RPBE predicts that a (001) slab of Y-Fe-Al compound Y4Fe3Al16 [P4/mmm] has an adsorption energy of O by RPBE of -2.03 eV, an adsorption energy of NH2 by RPBE of -0.93 eV and an adsorption energy of O less that of NH2 by RPBE of -1.10 eV. RPBE predicts that a (001) slab of Rh-Ir-Hg-Al compound RhIr8HgAl8 [P4/nmm] (slab: large) has an adsorption energy of O by RPBE of 2.49 eV, an adsorption energy of OOH by RPBE of 4.04 eV and an adsorption energy of O less that of OOH by RPBE of -1.55 eV.